Simulation summary

* NiSi on H-terminated diamond(111): r2SCAN with HSE06 band edges (remark: this method failed its lab check) electron barrier 4.77 eV, hole barrier 0.52 eV
* C in place of As or P at the interface of In0.5Ga0.5P on GaAs(001), 0.78×10¹⁴ per cm²: DFT (r2SCAN) segregation energy (from the interior of GaAs) 0.00 eV, segregation energy (from the interior of In0.5Ga0.5P) -0.22 eV